First-principles data

Ca2Ir2Si2B in C2/m by r2SCAN, at 300 K with vibrations -> vibrationally corrected r²SCAN volume at room temperature 17.88 Å³ per atom
Sn3SiO8 in Immm by r2SCAN, at 300 K with vibrations -> vibrationally corrected r²SCAN volume at room temperature 11.07 Å³ per atom